Calculated properties

When Ge2SbTe2 (P1) is calculated with vdW-DF3-opt2, the volume of the unit cell is 279.3 Å³, the number of atoms in the cell is 10 and the volume per atom is 27.93 Å³.
We ran PET-OMAD-S (machine-learned potential) on Ga4Al4As6BiSb (Pm, no. 6) and found that its volume of the unit cell (Z = 1) is 393.0 Å³ and its volume per atom is 24.56 Å³.